α-ferrous sulfate, at 300 K; r2SCAN+U; lattice contribution to the thermal conductivity: 5.6 W m-1 K-1; isotope-pure lattice thermal conductivity (LTC): 5.6 W m-1 K-1; lattice thermal conductivity κ_L for 100 nm grains: 4.4 W m-1 K-1; lattice thermal diffusivity (D_lat): 2.4 mm²/s; volumetric specific heat at constant volume: 2.33 MJ/(m³ K); heat-capacity-weighted relative anharmonic linewidth (% of phonon frequency): 2.1
Mg3MnO2(BO3)2 (space group C2/m), at 300 K; r2SCAN+U; lattice thermal conductivity along the a axis: 13 W m-1 K-1; lattice thermal conductivity κ_l in the b direction: 32 W m-1 K-1; lattice thermal conductivity κ_l in the c direction: 22 W m-1 K-1
O3-NaRhO2, at 600 K; DFT-r2SCAN; lattice contribution to the thermal conductivity: 16 W m-1 K-1; isotope-pure lattice thermal conductivity (LTC): 16 W m-1 K-1; lattice thermal conductivity κ_L for 100 nm grains: 12 W m-1 K-1; lattice thermal diffusivity (D_lat): 4.5 mm²/s; volumetric specific heat at constant volume: 3.60 MJ/(m³ K); heat-capacity-weighted relative anharmonic linewidth (% of phonon frequency): 2.5
SrSi2B2O8 (space group #62), at 300 K; DFT-r2SCAN; lattice thermal conductivity along the a axis: 5.3 W m-1 K-1; lattice thermal conductivity κ_l in the b direction: 5.8 W m-1 K-1; lattice thermal conductivity κ_l in the c direction: 5.1 W m-1 K-1
praseodymium chromite (PrCrO3) (space group #62), at 300 K; r2SCAN+U; lattice thermal conductivity along the a axis: 7.1 W m-1 K-1; lattice thermal conductivity κ_l in the b direction: 7.7 W m-1 K-1; lattice thermal conductivity κ_l in the c direction: 8.3 W m-1 K-1
Y2CBr2 (space group #166), at 600 K; r2SCAN+rVV10; lattice thermal conductivity along the a axis: 4.6 W m-1 K-1; lattice thermal conductivity κ_l in the b direction: 4.6 W m-1 K-1; lattice thermal conductivity κ_l in the c direction: 0.66 W m-1 K-1
InAl11O17 (space group #194), at 300 K; DFT-r2SCAN; lattice thermal conductivity along the a axis: 8.0 W m-1 K-1; lattice thermal conductivity κ_l in the b direction: 8.0 W m-1 K-1; lattice thermal conductivity κ_l in the c direction: 3.8 W m-1 K-1
Gd2GeO5 (space group Pnma), at 600 K; DFT-r2SCAN; lattice thermal conductivity along the a axis: 2.9 W m-1 K-1; lattice thermal conductivity κ_l in the b direction: 4.6 W m-1 K-1; lattice thermal conductivity κ_l in the c direction: 2.6 W m-1 K-1
double perovskite NaLa2RuO6, at 300 K; DFT-r2SCAN; lattice contribution to the thermal conductivity: 3.0 W m-1 K-1; isotope-pure lattice thermal conductivity (LTC): 3.0 W m-1 K-1; lattice thermal conductivity κ_L for 100 nm grains: 2.1 W m-1 K-1; lattice thermal diffusivity (D_lat): 1.2 mm²/s; volumetric specific heat at constant volume: 2.52 MJ/(m³ K); heat-capacity-weighted relative anharmonic linewidth (% of phonon frequency): 3.0
silver indium tungstate (AgInW2O8) (space group #15), at 600 K; DFT-r2SCAN; lattice thermal conductivity along the a axis: 2.0 W m-1 K-1; lattice thermal conductivity κ_l in the b direction: 1.4 W m-1 K-1; lattice thermal conductivity κ_l in the c direction: 3.1 W m-1 K-1
SrAl2TeO6 (space group C2/c), at 300 K; DFT-r2SCAN; lattice contribution to the thermal conductivity: 5.6 W m-1 K-1; isotope-pure lattice thermal conductivity (LTC): 5.6 W m-1 K-1; lattice thermal conductivity κ_L for 100 nm grains: 3.7 W m-1 K-1; lattice thermal diffusivity (D_lat): 2.6 mm²/s; volumetric specific heat at constant volume: 2.16 MJ/(m³ K); heat-capacity-weighted relative anharmonic linewidth (% of phonon frequency): 1.7
Cu2MgGeSe4 (space group I-42m), at 300 K; DFT-r2SCAN; lattice thermal conductivity along the a axis: 5.1 W m-1 K-1; lattice thermal conductivity κ_l in the b direction: 5.1 W m-1 K-1; lattice thermal conductivity κ_l in the c direction: 4.4 W m-1 K-1
Ge7Si9 (space group Pm), at 300 K; DFT-r2SCAN; lattice thermal conductivity along the a axis: 28 W m-1 K-1; lattice thermal conductivity κ_l in the b direction: 48 W m-1 K-1; lattice thermal conductivity κ_l in the c direction: 33 W m-1 K-1
ZnVO3 (space group #62), at 300 K; r2SCAN+U; lattice contribution to the thermal conductivity: 5.3 W m-1 K-1; isotope-pure lattice thermal conductivity (LTC): 5.3 W m-1 K-1; lattice thermal conductivity κ_L for 100 nm grains: 4.1 W m-1 K-1; lattice thermal diffusivity (D_lat): 1.6 mm²/s; volumetric specific heat at constant volume: 3.34 MJ/(m³ K); heat-capacity-weighted relative anharmonic linewidth (% of phonon frequency): 3.8
BaMgTe2O7 (space group #40), at 600 K; DFT-r2SCAN; lattice thermal conductivity along the a axis: 3.2 W m-1 K-1; lattice thermal conductivity κ_l in the b direction: 1.1 W m-1 K-1; lattice thermal conductivity κ_l in the c direction: 2.3 W m-1 K-1
Cs3Al2F9 (space group #194), at 300 K; DFT-r2SCAN; lattice thermal conductivity along the a axis: 0.81 W m-1 K-1; lattice thermal conductivity κ_l in the b direction: 0.81 W m-1 K-1; lattice thermal conductivity κ_l in the c direction: 1.0 W m-1 K-1
β′-molybdenum trioxide, at 300 K; DFT-r2SCAN; lattice contribution to the thermal conductivity: 4.6 W m-1 K-1; isotope-pure lattice thermal conductivity (LTC): 4.6 W m-1 K-1; lattice thermal conductivity κ_L for 100 nm grains: 4.0 W m-1 K-1; lattice thermal diffusivity (D_lat): 2.1 mm²/s; volumetric specific heat at constant volume: 2.25 MJ/(m³ K); heat-capacity-weighted relative anharmonic linewidth (% of phonon frequency): 2.4
RbVP2S7 (space group #5), at 300 K; r2SCAN+rVV10; lattice contribution to the thermal conductivity: 0.83 W m-1 K-1; isotope-pure lattice thermal conductivity (LTC): 0.83 W m-1 K-1; lattice thermal conductivity κ_L for 100 nm grains: 0.77 W m-1 K-1; lattice thermal diffusivity (D_lat): 0.56 mm²/s; volumetric specific heat at constant volume: 1.49 MJ/(m³ K); heat-capacity-weighted relative anharmonic linewidth (% of phonon frequency): 3.2
SrAs (space group #189), at 300 K; r2SCAN+rVV10; lattice contribution to the thermal conductivity: 4.5 W m-1 K-1; isotope-pure lattice thermal conductivity (LTC): 4.5 W m-1 K-1; lattice thermal conductivity κ_L for 100 nm grains: 3.1 W m-1 K-1; lattice thermal diffusivity (D_lat): 3.4 mm²/s; volumetric specific heat at constant volume: 1.31 MJ/(m³ K); heat-capacity-weighted relative anharmonic linewidth (% of phonon frequency): 1.2
ordered In0.5Al0.5N (space group #122), at 600 K; DFT-r2SCAN; lattice contribution to the thermal conductivity: 22 W m-1 K-1; isotope-pure lattice thermal conductivity (LTC): 22 W m-1 K-1; lattice thermal conductivity κ_L for 100 nm grains: 9.4 W m-1 K-1; lattice thermal diffusivity (D_lat): 7.5 mm²/s; volumetric specific heat at constant volume: 2.93 MJ/(m³ K); heat-capacity-weighted relative anharmonic linewidth (% of phonon frequency): 0.89
Ac2SiI2 (space group #166), at 300 K; r2SCAN+rVV10; lattice thermal conductivity along the a axis: 3.8 W m-1 K-1; lattice thermal conductivity κ_l in the b direction: 3.8 W m-1 K-1; lattice thermal conductivity κ_l in the c direction: 0.69 W m-1 K-1
InGa2Sb3 (space group #9), at 600 K; r2SCAN+rVV10; lattice contribution to the thermal conductivity: 5.8 W m-1 K-1; isotope-pure lattice thermal conductivity (LTC): 5.9 W m-1 K-1; lattice thermal conductivity κ_L for 100 nm grains: 2.8 W m-1 K-1; lattice thermal diffusivity (D_lat): 4.3 mm²/s; volumetric specific heat at constant volume: 1.35 MJ/(m³ K); heat-capacity-weighted relative anharmonic linewidth (% of phonon frequency): 1.6
Cu2GaAlSe2S2 (space group #5), at 300 K; DFT-r2SCAN; lattice thermal conductivity along the a axis: 6.1 W m-1 K-1; lattice thermal conductivity κ_l in the b direction: 6.3 W m-1 K-1; lattice thermal conductivity κ_l in the c direction: 6.7 W m-1 K-1
Hf7ZrO16 (space group P1), at 300 K; DFT-r2SCAN; lattice thermal conductivity along the a axis: 9.4 W m-1 K-1; lattice thermal conductivity κ_l in the b direction: 9.2 W m-1 K-1; lattice thermal conductivity κ_l in the c direction: 8.3 W m-1 K-1
Sr4OBr6 (space group P63mc), at 600 K; r2SCAN+rVV10; lattice thermal conductivity along the a axis: 0.53 W m-1 K-1; lattice thermal conductivity κ_l in the b direction: 0.53 W m-1 K-1; lattice thermal conductivity κ_l in the c direction: 0.52 W m-1 K-1
BaFe2(PO4)2 (space group #1), at 300 K; r2SCAN+U; lattice contribution to the thermal conductivity: 2.9 W m-1 K-1; isotope-pure lattice thermal conductivity (LTC): 2.9 W m-1 K-1; lattice thermal conductivity κ_L for 100 nm grains: 2.4 W m-1 K-1; lattice thermal diffusivity (D_lat): 1.3 mm²/s; volumetric specific heat at constant volume: 2.32 MJ/(m³ K); heat-capacity-weighted relative anharmonic linewidth (% of phonon frequency): 2.5
La3O4Br (space group #63), at 600 K; DFT-r2SCAN; lattice contribution to the thermal conductivity: 1.7 W m-1 K-1; isotope-pure lattice thermal conductivity (LTC): 1.7 W m-1 K-1; lattice thermal conductivity κ_L for 100 nm grains: 1.5 W m-1 K-1; lattice thermal diffusivity (D_lat): 0.90 mm²/s; volumetric specific heat at constant volume: 1.92 MJ/(m³ K); heat-capacity-weighted relative anharmonic linewidth (% of phonon frequency): 5.1
DyPS4 (space group #142), at 600 K; DFT-r2SCAN; lattice contribution to the thermal conductivity: 0.87 W m-1 K-1; isotope-pure lattice thermal conductivity (LTC): 0.87 W m-1 K-1; lattice thermal conductivity κ_L for 100 nm grains: 0.70 W m-1 K-1; lattice thermal diffusivity (D_lat): 0.50 mm²/s; volumetric specific heat at constant volume: 1.74 MJ/(m³ K); heat-capacity-weighted relative anharmonic linewidth (% of phonon frequency): 6.8
orthorhombic CaHfO3 (space group Pnma), at 600 K; DFT-r2SCAN; lattice thermal conductivity along the a axis: 2.4 W m-1 K-1; lattice thermal conductivity κ_l in the b direction: 2.7 W m-1 K-1; lattice thermal conductivity κ_l in the c direction: 2.8 W m-1 K-1
RbFeSe2 (space group #15), at 300 K; r2SCAN+rVV10; lattice contribution to the thermal conductivity: 1.3 W m-1 K-1; isotope-pure lattice thermal conductivity (LTC): 1.3 W m-1 K-1; lattice thermal conductivity κ_L for 100 nm grains: 1.1 W m-1 K-1; lattice thermal diffusivity (D_lat): 0.96 mm²/s; volumetric specific heat at constant volume: 1.36 MJ/(m³ K); heat-capacity-weighted relative anharmonic linewidth (% of phonon frequency): 2.5
GaAl2VO6 (space group R3), at 600 K; r2SCAN+U; lattice contribution to the thermal conductivity: 5.8 W m-1 K-1; isotope-pure lattice thermal conductivity (LTC): 5.8 W m-1 K-1; lattice thermal conductivity κ_L for 100 nm grains: 4.6 W m-1 K-1; lattice thermal diffusivity (D_lat): 1.4 mm²/s; volumetric specific heat at constant volume: 4.07 MJ/(m³ K); heat-capacity-weighted relative anharmonic linewidth (% of phonon frequency): 3.3
CoMnCrO4 (space group P4122), at 600 K; r2SCAN+U; lattice thermal conductivity along the a axis: 7.9 W m-1 K-1; lattice thermal conductivity κ_l in the b direction: 7.9 W m-1 K-1; lattice thermal conductivity κ_l in the c direction: 7.0 W m-1 K-1